rhombohedral ScY3Ba3Se8 (R-3m, No. 166) / r²SCAN+rVV10 / ε1 at 633 nm: 3.8 / imaginary relative permittivity (2nk) at 633 nm: 0.66
hexagonal GaMg14Si (P-6m2, No. 187) / r2SCAN meta-GGA / ε1 at 633 nm: -34 / imaginary relative permittivity (2nk) at 633 nm: 19
hexagonal Cu3Ni2Sr (P6/mmm, No. 191) / r2SCAN meta-GGA / ε1 at 633 nm: -4.5 / imaginary relative permittivity (2nk) at 633 nm: 14
rhombohedral Hf2AsS2 (R-3m, No. 166) / r²SCAN+rVV10 / ε1 at 633 nm: 1.5 / imaginary relative permittivity (2nk) at 633 nm: 7.6
tetragonal Pt5SiBi (P4/mmm, No. 123) / r2SCAN meta-GGA / ε1 at 633 nm: 2.6 / imaginary relative permittivity (2nk) at 633 nm: 34
hexagonal CuHf4C3 (P6_3/mmc, No. 194) / r2SCAN meta-GGA / ε1 at 633 nm: 2.1 / imaginary relative permittivity (2nk) at 633 nm: 17
Ni2GaGe2 (Pmmn) / r2SCAN meta-GGA / ε1 at 633 nm: -3.2 / imaginary relative permittivity (2nk) at 633 nm: 25
cubic InAgPtPd (F-43m, No. 216) / r2SCAN meta-GGA / ε1 at 633 nm: -7.3 / imaginary relative permittivity (2nk) at 633 nm: 11
Ni2TiGe (P63/mmc) / r2SCAN meta-GGA / ε1 at 633 nm: 19 / imaginary relative permittivity (2nk) at 633 nm: 22
TiMoB2 (Amm2) / r2SCAN meta-GGA / ε1 at 633 nm: -0.18 / imaginary relative permittivity (2nk) at 633 nm: 22
tetragonal Ga5AgRu4 (P4/mmm, No. 123) / r2SCAN meta-GGA / ε1 at 633 nm: 1.6 / imaginary relative permittivity (2nk) at 633 nm: 14
orthorhombic In3Rh4Y2 (Cmce, No. 64) / r2SCAN meta-GGA / ε1 at 633 nm: -3.5 / imaginary relative permittivity (2nk) at 633 nm: 19
hexagonal Al6Sc2Y (P6/mmm, No. 191) / r2SCAN meta-GGA / ε1 at 633 nm: 2.4 / imaginary relative permittivity (2nk) at 633 nm: 21
monoclinic InBiS2 (P2_1/m, No. 11) / r²SCAN+rVV10 / ε1 at 633 nm: 14 / imaginary relative permittivity (2nk) at 633 nm: 4.5
CaAu2ZnAl (I-4m2) / r2SCAN meta-GGA / ε1 at 633 nm: -19 / imaginary relative permittivity (2nk) at 633 nm: 13
tetragonal Ti5Ge2Sb (I4/mcm, No. 140) / r2SCAN meta-GGA / ε1 at 633 nm: 4.2 / imaginary relative permittivity (2nk) at 633 nm: 18